Simulation summary

crystal & space group & system & functional & result \\
\hline
Ba$_{24}$RhMo$_7$O$_{48}$ & P$\bar{1}$ & - & r²SCAN & ρ 6.22 g/cc; decomposition energy (negative if stable) -1 meV atom⁻¹; E$_{coh}$ 5.61 eV atom⁻¹ \\
MgNi$_2$O$_3$ & Cmmm & - & GGA-PBEsol & density of states N(E) averaged over approximately E$_F$ ± 0.2 eV 0.813 states/eV per atom; spin polarisation in the vicinity of the Fermi level -40.40 %; maximum local spin moment 0.325 Bohr magnetons \\
Fe3CoAs4 & Pm & - & r²SCAN & heat of formation -0.11 eV atom⁻¹ \\
CaAgBi & P6$_3$/mmc & - & r²SCAN+rVV10 & Im ε$_{inter}$ at ħω = 0.5 eV 5.7; Im ε$_{inter}$ at ħω = 0.75 eV 6.4; Im ε$_{inter}$ at ħω = 1 eV 7.3; Im ε$_{inter}$ at ħω = 1.25 eV 7.8; Im ε$_{inter}$ at ħω = 1.5 eV 7.0; Im ε$_{inter}$ at ħω = 2 eV 30 \\
Na$_2$CN$_2$ (disodium cyanamide) & C2/m & positive charge carriers (holes) & r²SCAN with spin–orbit coupling & S (300 K, doping 1e+18 cm⁻³) 714 μV/K; S (300 K, doping 1e+19 cm⁻³) 517 μV/K; S (300 K, doping 1e+20 cm⁻³) 330 μV/K; S (300 K, doping 1e+21 cm⁻³) 188 μV/K \\
K$_2$NaLiTe$_2$ & P$\bar{4}$m2 & - & AK13 & theoretical electronic band gap 5.27 eV \\
In$_2$CrZr$_2$Se$_6$ & C2/m & - & r²SCAN+rVV10 & ΔE$_{hull}$ 59 meV atom⁻¹; E$_{coh}$ 4.43 eV atom⁻¹; ρ 5.47 g/cc \\
EuMgGe & Pnma & - & HSE & theoretical bandgap E$_g$ for a single spin orientation 0.44 eV \\